formula & space group & theory & result \\
\hline
Ag$_{12}$SnSb$_{3}$ & Fmm2, no. 42 & PET-OMat-S (machine-learned potential) & volume of the conventional unit cell (Z = 4) 1261 Å³; volume per atom 19.70 Å³ \\
Ca$_{4}$Y$_{2}$Al$_{7}$Cr$_{2}$SiO$_{24}$ & P1, no. 1 & r2SCAN+U & unit cell volume (80 atoms) 870.4 Å³ \\
Rb$_{4}$SeTe & R$\bar{3}$m, no. 166 & PET-OMat-S+D3(BJ) (machine-learned potential) & volume of the unit cell (hexagonal axes) 834.5 Å³; number of formula units Z 3; volume per atom 46.36 Å³ \\
α-aluminium arsenate & - & SevenNet-l3i5+D3(BJ) (machine-learned potential) & volume of the conventional unit cell (Z = 3) 246.4 Å³ \\
Ba$_{5}$LaSe$_{6}$ & C2/m, no. 12 & r2SCAN+rVV10 & conventional cell volume 823.0 Å³; number of atoms in the cell 24 \\
Ge5C & I-4m2 & PET-MAD-S 1.6 (machine-learned potential) & unit cell volume (12 atoms) 225.2 Å³; volume per atom 18.77 Å³ \\
La2IrI & R-3m & r2SCAN+rVV10 & cell volume V (hexagonal axes, 12 atoms) 378.1 Å³ \\
Sr$_{6}$CaSn(BO$_{3}$)$_{6}$ & R$\bar{3}$, no. 148 & r2SCANh & volume of the conventional unit cell (hexagonal axes) 1201 Å³; number of atoms in the cell 96 \\
Pb$_{7}$GeS$_{8}$ & P2$_{1}$3, no. 198 & r2SCAN+rVV10 & unit-cell volume (64 atoms) 1644 Å³ \\
Lu$_{2}$Fe$_{4}$GeSiC$_{2}$ & Amm2, no. 38 & r²SCAN & unit cell volume 267.2 Å³; number of atoms in the cell 20; volume per atom 13.36 Å³ \\
Dy2Se2S & Immm & r2SCAN+rVV10 & volume of the conventional unit cell (10 atoms) 272.0 Å³ \\
W$_{2}$MoGe$_{6}$ & C222, no. 21 & HSE & volume of the unit cell (18 atoms) 268.2 Å³ \\
MgZn$_{4}$O$_{5}$ & R3m, no. 160 & SevenNet-0 (machine-learned potential) & unit cell volume (hexagonal axes) 371.7 Å³; number of formula units Z 3; volume per atom 12.39 Å³ \\
2H-CuGaO2 & P63/mmc & WC & unit cell volume 87.55 Å³; number of formula units Z 2 \\
Ra$_{2}$HBr$_{2}$F & P4/nmm, no. 129 & r²SCAN & unit-cell volume (12 atoms) 332.6 Å³ \\
Tl$_{2}$NiMnBr$_{6}$ & P4/mbm, no. 127 & r2SCAN+U+rVV10 & volume of the unit cell (20 atoms) 547.8 Å³ \\
Mn$_{3}$Rh$_{2}$Pt & P$\bar{3}$m1, no. 164 & r²SCAN & unit cell volume 170.7 Å³; number of formula units Z 2; volume per atom 14.22 Å³ \\
RbHf2Zr2N5 & R3m & r²SCAN & unit cell volume (hexagonal axes) 404.1 Å³; number of atoms in the cell 30 \\
ScHf2N & Cmmm & GGA-PBEsol & unit cell volume 138.3 Å³; number of atoms in the cell 8 \\
La$_{3}$CoSn & Pm$\bar{3}$m, no. 221 & HSE & volume of the conventional unit cell 147.0 Å³; number of formula units Z 1 \\
Ga6As5N & P31m & SOGGA & volume of the conventional unit cell 241.1 Å³; number of atoms in the cell 12 \\
SrCdI$_{4}$ & C2/m, no. 12 & r2SCAN+rVV10 & unit cell volume (12 atoms) 487.0 Å³; volume per atom 40.58 Å³ \\
Cs$_{3}$Ce$_{2}$PuSe$_{6}$ & C2/m, no. 12 & r2SCAN+rVV10 & cell volume V (Z = 2) 828.7 Å³ \\
ZrNF (zirconium nitride fluoride) & P4$_{2}$/mmc, no. 131 & revPBE & unit cell volume (6 atoms) 72.57 Å³ \\